DFT results

Ni3OF5 (P1) was studied in HSE, where its maximum absolute local magnetic moment on Ni (atomic-sphere integration) equals 1.84 μB and its maximum absolute local magnetic moment on O (atomic-sphere integration) equals 0.83 μB.
Within r²SCAN, Ag2Au2Mg7 (Imm2, No. 44) is found to have an intensity reflection coefficient at 450 nm of 70 %, an intensity reflection coefficient at 550 nm of 72 %, an intensity reflection coefficient at 633 nm of 71 % and an intensity reflection coefficient at 650 nm of 72 %.